DFT results

We ran PET-MAD-S 1.6+D3(BJ) (machine-learned potential) on SiO<sub>2</sub> (silica) (space group C2/c) and found that its unit cell volume is 329.0 Å³ and its number of formula units Z is 8.